Calculated properties

Within r2SCAN with HSE06 band edges, Sb on Ga's site in ZnInGaO4 [R3m] is found to have an unpaired electron count at charge +2 of 0.00, an unpaired electron count at charge +1 of 1 and an unpaired electron count at charge 0 of 0.00. Within r2SCAN+rVV10 with HSE06 band edges, the Hᵢ defect in orthorhombic antiperovskite Sr₃SiO (in the growth that favours it most) (remark: further charges may be stable) is found to have a formation energy E_f of the defect with charge +1 for a Fermi level at the top of the valence band of 0.51 eV and a formation energy E_f of the defect with charge -1 for a Fermi level at the top of the valence band of 1.62 eV. Within hybrid DFT (HSE06), AlSbO3 [P212121] is found to have a theoretical band gap energy Eg of the free-standing monolayer of 5.86 eV. Al₆WO₁₂ (aluminum tungsten oxide) [P1, No. 1] was studied in DFT (r2SCAN), where its max. principal κL (300 K, BTE, r2SCAN) equals 9.91 W/(m·K). Within DFT (r2SCAN), SrPbCdO2Br2 [Cm] is found to have a me* (DOS) of 2.0 m_e, a conduction-band effective DOS at 300 K of 7e+19 cm^-3, an E_CB2 − E_CB1 of 0.63 eV, an effective mass (holes) of 2.1 m_e, a mdh* of 2.5 m_e and an effective density of states in the valence band at 300 K of 1e+20 cm^-3. cubic YPd₃(110) on a tetragonal InGaP₂(100) [zincblende (110)] substrate was studied in r2SCAN+rVV10 (remark: this method failed a lab check: work of separation), where its ideal work of separation equals 2.55 J/m². intermetallic BaLa₁₄Y [Amm2, No. 38] was studied in DFT (r2SCAN), where its La–La nearest-neighbor distance equals 3.71 Å, its La–Y nearest-neighbor distance equals 3.74 Å and its Ba–La nearest-neighbor distance equals 3.80 Å. GeAsSe [C2/m, No. 12] was studied in r2SCAN with spin–orbit coupling (remark: The undoped crystal's own electrons and holes change the coefficient by 10 μV/K or more up to 10¹⁸ per cm³ at 600 K and up to 10¹⁹ at 900 K, and the second set's often at heavier doping and lower temperature too. Those values, of which some even have their sign reversed, hang on the gap, and on giving electrons and holes the same relaxation time. r2SCAN usually makes a gap too narrow. HSE06 gives these bands a gap of 1.06 eV), where its Seebeck coefficient at zero doping and T = 600 K equals -87 μV/K and its Seebeck coefficient at zero doping and T = 900 K equals -95 μV/K. Ba₂Pd₆SnAs (barium palladium tin arsenide) [R-3m, No. 166] was studied in DFT (r2SCAN), where its zz component of the As electric-field-gradient tensor in its principal axis system equals 4.40 ×10²¹ V/m², its As quadrupolar asymmetry parameter ηQ equals 0.00, its As quadrupolar coupling magnitude equals 33.1 MHz and its frequency of the uppermost As NQR line equals 16.5 MHz. C₆H₇ClO₃ [Pnma, No. 62] was studied in r2SCAN+rVV10, where its energy above the convex hull equals 224 meV/atom, its E_coh equals 4.71 eV atom⁻¹ and its ρ_calc equals 1.60 g/cm3. zinc-blende ZnTe(110) on a TiO₂(101) (I4₁/amd) substrate was studied in r2SCAN+rVV10, where its ideal work of separation equals 0.23 J/m², its closest atomic contact across the interface equals 2.84 Å and its dipole-induced potential shift at the interface equals -0.28 eV. Th2SbN2 [I4/mmm] was studied in DFT (r2SCAN), where its wavelength of the dip in R(λ) equals 660 nm and its R at the reflectance dip equals 15 %. Within DFT (r2SCAN), RbK3Na2As2 [P3m1] is found to have a volume of 33 Å³/atom. Within DFT (PBEsol), LiSc₂BiO₆ (lithium scandium bismuth oxide) [R3, No. 146] (-2.25% biaxial strain in the (0001) plane, other dimensions held) (remark: doubtful) is found to have an orientationally averaged effective hole mass (harmonic average) of 1.782 m_e. Within DFT (r2SCAN), Na₂TlInS₄ (sodium thallium indium sulfide) [P2/m, No. 10] is found to have a zz component of the Tl electric-field-gradient tensor in its principal axis system of 2.89 ×10²¹ V/m², a Tl quadrupolar asymmetry parameter ηQ of 0.12, a zz component of the In electric-field-gradient tensor in its principal axis system of 1.12 ×10²¹ V/m², an In quadrupolar asymmetry parameter ηQ of 0.01, an In quadrupolar coupling magnitude of 20.9 MHz and a frequency of the uppermost In NQR line of 3.49 MHz. Within DFT (r2SCAN), Cu₆Se₂S [C2/m, No. 12] is found to have a volume of 17 Å³/atom.